First-principles data

r2SCAN+rVV10 predicts that Te-In-S-Se glass (12 at.% In, 11 at.% S and 6 at.% Se, balance Te) (remark: a learned potential made the glass; the alloy has partly unmixed; this method failed its lab check; its conductivities tend to be low) has a thermal conductivity (Allen-Feldman, 600 K) of 0.146 W/m·K.
r²SCAN gives Ta₃CoB₅ (P6̄2m) a total magnetic moment per atom of 0.0 μB/atom.
r2SCAN shifted to the HSE06 gap gives LiMgRhF₆ (P4₂nm) a long-wavelength index of refraction of 1.57, an ion-clamped dielectric constant of 2.47, a real refractive index (589 nm) of 1.59, a birefringence Δn at long wavelengths of 0.049, a Δn(589 nm) of 0.053 and an Abbe's number of 55.
r2SCAN+U predicts that Zn(VO)₂(PO₄)₂ (Fdd2) has an average spin moment per V atom including induced moments of 1 μB.